Calculated properties

## Y4Mg5 [I4/mmm]
DFT-r2SCAN results
electron count per formula unit in the interstitial region: 0.55

## MgCdZnSe3 [P63mc], at 6 GPa
DFT-r2SCAN results
hole conductivity effective mass (directional harmonic mean): 0.512 m_0
median energy of optical excitations: 6.330 eV

## K4CuP2 [R-3m]
DFT-PBEsol results
magnetic moment per atom: 0.14 μB/atom

## BaNiIrSi2 [I-4m2]
DFT-r2SCAN results
formation energy: -0.69 eV per atom

## La3Rh6Bi5 [Pmmn]
DFT-r2SCAN results
DOS at the Fermi level (SOC included): 0.57 per eV per atom

## LaAsO3 [P21/m]
DFT-r2SCAN results
per-atom electron population of the occupied As(4p) states: 1.7
VBM-referenced center of mass of the occupied As 4p partial DOS: -4.16 eV
per-atom electron population of the occupied O(2p) states: 4.9
VBM-referenced center of mass of the occupied O 2p partial DOS: -3.03 eV

## BaP4Te2 [Pnma]
r²SCAN and r²SCAN+rVV10 results
low-frequency dielectric constant: 14.7

## PdTe2 [Pnnm]
r²SCAN+SOC results
density of electronic states g(E) within roughly 0.2 eV on either side of the Fermi level: 0.522 states/eV per atom